compound & space group & functional & result \\
\hline
tetragonal AgLuSe₂ & P4̄2₁m & r²SCAN+rVV10 & total magnetic moment per formula unit 0.00 μB \\
trigonal Bi₂Cs₃I₆Br₃ & P3̄m1 & r²SCAN+rVV10 & net magnetic moment 0.00 μB per formula unit \\
triclinic Nb₂Ga₁₀Ca₉Si₆O₄₂ & P1 & r2SCAN & net moment per formula unit 2.00 μB \\
Ca4IrGe & C2/c & r2SCAN & net magnetic moment 0.35 μB per formula unit \\